First-principles data

Al3InB2N6 (P3m1) by PET-MAD-S 1.6 (machine-learned potential) → unit cell volume (12 atoms) 116.3 Å³, volume per atom 9.692 Å³
SnPbGePAs (P1) by r²SCAN → unit cell volume 134.0 Å³, number of atoms in the cell 5
Mg4CaSrAs2P2 (Cmmm) by HSE → unit cell volume 457.3 Å³, number of atoms in the cell 20, volume per atom 22.87 Å³
Co3Ti3GeSi2 (P-62m) by AM05 → unit cell volume (Z = 1) 115.3 Å³
SnCa6O8 (Fm-3m) by CHGNet 0.3.0 (machine-learned potential) → unit cell volume 887.0 Å³, number of atoms in the cell 60
ScBiSrBaO6 (R3) by r²SCAN → unit cell volume (hexagonal axes, 30 atoms) 429.3 Å³, volume per atom 14.31 Å³
9R-barium metasilicate by r²SCAN → unit cell volume (hexagonal axes) 532.9 Å³, number of atoms in the cell 45, volume per atom 11.84 Å³
W3Ta (Ama2) by GGA-PBE → unit cell volume (16 atoms) 270.0 Å³
monoclinic copper germanium sulfide by r2SCAN+rVV10 → unit cell volume 433.2 Å³, number of formula units Z 4
HgIr3N (Pm-3m) by GGA-PBE → unit cell volume 71.92 Å³, number of atoms in the cell 5
SnHf2O6 (P-3m1) by MACE-MPA-0 (machine-learned potential) → unit cell volume (9 atoms) 98.77 Å³, volume per atom 10.97 Å³
PtGaAl (F-43m) by GGA-PBEsol → unit cell volume 205.7 Å³, number of atoms in the cell 12